First-principles data

| compound | symmetry | system | functional | result |
|---|---|---|---|---|
| Cs2SiP2 | Ibam | - | GW (G0W0@r2SCAN) | computed least direct gap 2.83 eV; quasiparticle weight at valence top 0.76; quasiparticle weight at conduction bottom 0.79; computed band gap with spin-orbit coupling 2.56 eV; computed least direct gap with spin-orbit coupling 2.83 eV |
| AgCsSiAs2 | Cmme, No. 67 | - | HSE06 | computed least direct gap 1.10 eV; computed band gap with spin-orbit coupling 1.10 eV |
| Li3CmI6 | C2, No. 5 | - | HSE06 | computed least direct gap 4.02 eV; computed band gap with spin-orbit coupling 3.36 eV |
| ZnLiCsCl4 | P21/m, No. 11 | - | HSE06 | computed least direct gap 5.85 eV; computed band gap with spin-orbit coupling 5.85 eV |
| Nb3O2Br2F9 | P-1, No. 2 | - | HSE06 | computed least direct gap 2.31 eV |
| MnZnRb2F6 | Fm-3m, No. 225 | - | r2SCAN+U | computed least direct gap 3.74 eV |
| VPbNa2Cl8 | P2/m, No. 10 | - | HSE06 | computed least direct gap 0.73 eV; computed band gap with spin-orbit coupling 0.73 eV |
| UTl2O6 | P321, No. 150 | - | HSE06 | computed least direct gap 2.68 eV |
| Fe2PbKI8 | P1, No. 1 | - | HSE06 | computed least direct gap 1.85 eV; computed band gap with spin-orbit coupling 1.66 eV |
| TaHf2GaO8 | I-42m, No. 121 | - | HSE06 | computed least direct gap 5.37 eV |
| PdFr2Te2 | Immm, No. 71 | - | r2SCAN+rVV10 | computed least direct gap 1.50 eV; computed band gap with spin-orbit coupling 0.85 eV; computed least direct gap with spin-orbit coupling 1.43 eV |
| Bi2In2RbCs5As2 | C2, No. 5 | - | HSE06 | computed least direct gap 0.92 eV; computed band gap with spin-orbit coupling 0.61 eV |
| Zn2PN3 | Cmc21 | on the r2SCAN structure | G0W0@r2SCAN | computed least direct gap 5.24 eV |
| tetragonal ZrF4 | - | - | HSE06 | computed least direct gap 7.41 eV; computed band gap with spin-orbit coupling 7.40 eV |
| Sr2Cr2F10·H2O | Cmce | - | r2SCAN+U | computed least direct gap 3.44 eV |
| AlCuTeS | Cc, No. 9 | - | HSE06+D3 | computed least direct gap 2.48 eV; computed band gap with spin-orbit coupling 2.43 eV; density 4.78 g/cm³; energy above competing phases 51 meV/atom |